Simulation summary

At the HSE06 level, Ti2Zr2GeSi in P4mm shows a unit-cell volume (6 atoms) of 108.1 Å³ and a volume per atom of 18.02 Å³.
At the SCAN level, GeO4Zr in I-4m2 shows a unit-cell volume (12 atoms) of 149.4 Å³.